DFT results

When O2 (solid) at ambient pressure is measured, the refractive index is 1.25 (4 K). When O (space group #136) (at a pressure of 6 GPa) is calculated with r2SCAN+D4, the strong optical absorption onset E_onset at 10 μm⁻¹ is 6.316 eV, the spectral reflectance at 589 nm is 4.196 %, the index of refraction at 589 nm is 1.515, the extinction coefficient k at 589 nm is 0.000, the index of refraction at 193 nm is 2.100 and the extinction coefficient k at 193 nm is 0.229.

We ran PBEsol on K2CuAgHf2S6 (space group #38) and found that its strong optical absorption onset E_onset at 10 μm⁻¹ is 2.247 eV, its spectral reflectance at 589 nm is 30.25 %, its index of refraction at 589 nm is 3.406, its extinction coefficient k at 589 nm is 0.346, its index of refraction at 193 nm is 2.015 and its extinction coefficient k at 193 nm is 1.725.

Experimentally, unstrained SiC (moissanite, hexagonal, P63mc) has a refractive index of 2.66 (at 589 nm, mean index). We ran CAM-B3LYP on 8H-SiC (space group P63mc) (+5.4% shear strain between [11-20] and [1-100]) and found that its strong optical absorption onset E_onset at 10 μm⁻¹ is 8.552 eV, its spectral reflectance at 589 nm is 14.25 %, its index of refraction at 589 nm is 2.213, its extinction coefficient k at 589 nm is 0.000, its index of refraction at 193 nm is 2.528 and its extinction coefficient k at 193 nm is 0.000.

When K2SrPbSi2O7 (space group #143) (using the K2SrPbGe2O7 cell parameters) is calculated with PBEsol, the strong optical absorption onset E_onset at 10 μm⁻¹ is 3.761 eV, the spectral reflectance at 589 nm is 9.375 %, the index of refraction at 589 nm is 1.883, the extinction coefficient k at 589 nm is 0.000, the index of refraction at 193 nm is 1.627 and the extinction coefficient k at 193 nm is 0.385.